r2SCAN meta-GGA run on La3In (space group #194) finished: magnetization M = 0.17 μB per atom
r2SCAN meta-GGA run on Sc5Pt2Au2 (space group #64) finished: intraband plasma frequency = 2.46 eV, root-mean-square Fermi velocity = 2.46 ×10⁵ m/s, resistivity–mean free path product (ρλ) = 21.7 ×10⁻¹⁶ Ω m², smallest intraband plasma frequency = 2.13 eV, maximum plasma frequency = 2.76 eV, product of bulk resistivity and mean free path (ρ_0λ) along the optimal axis = 18.5 ×10⁻¹⁶ Ω m²